Computed values

Sc$_{2}$CoAl$_{4}$Ge$_{2}$ in I4/mmm by r2SCAN meta-GGA → states at the Fermi level per eV per atom of its element (Sc 3d) 0.49, states at the Fermi level per eV per atom of its element (Co 3d) 0.26, states at the Fermi level per eV per atom of its element (Al 3p) 0.085, states at the Fermi level per eV per atom of its element (Ge 4s) 0.004, states at the Fermi level per eV per atom of its element (Ge 4p) 0.11
Ca$_{2}$MnIr$_{4}$Ga$_{3}$ in P$\bar{4}$m2 by r2SCAN meta-GGA → mean Bader charge (Ca) 1.45 e, mean Bader charge (Mn) 0.73 e, mean Bader charge (Ir) -1.25 e, mean Bader charge (Ga) 0.46 e
Ga2Se5 in C2/c by r2SCAN, over all directions → electron effective mass 0.66 electron masses
LiScSTe in P3m1 by MACE-MPA-0 (machine-learned potential) → lowest optical phonon at the zone centre (negative if imaginary) 97.77 cm⁻¹